Calculated properties

Task: estimate the Boltzmann equation in r2SCAN+U, with Mo's mass set to 45 result for B1 Mo1 O3 [R$\bar{3}$c] (temperature: 300, mass of: Mo, mass: 45.0) (remark: without scattering by spins).
Answer: mean lattice thermal conductivity at 300 K by the Boltzmann equation in r2SCAN+U, with one element's mass changed 43.72 W/(m K), lattice thermal conductivity in its best direction at 300 K by the Boltzmann equation in r2SCAN+U, with one element's mass changed 44.71 W/(m K), lattice thermal conductivity in its worst direction at 300 K by the Boltzmann equation in r2SCAN+U, with one element's mass changed 41.73 W/(m K), ratio of the best direction's lattice thermal conductivity to the worst's at 300 K by the Boltzmann equation in r2SCAN+U, with one element's mass changed 1.07, mean lattice thermal conductivity with one isotope of each element at 300 K by the Boltzmann equation in r2SCAN+U, with one element's mass changed 45.41 W/(m K) and lattice thermal conductivity along a at 300 K by the Boltzmann equation in r2SCAN+U, with one element's mass changed 44.71 W/(m K)